[r²SCAN] LiRh (space group P-6m2): conventional cell volume = 26.15 Å³, number of atoms in the cell = 2
[GGA-PBEsol] Hf4Nb2C3N3 (space group Pm): volume of the conventional unit cell (12 atoms) = 137.1 Å³, volume per atom = 11.42 Å³